DFT results

| compound | symmetry | theory | calculated band gap [eV] |
|---|---|---|---|
| TiMnTe4 | C2/m | r²SCAN+rVV10 | 0.00 |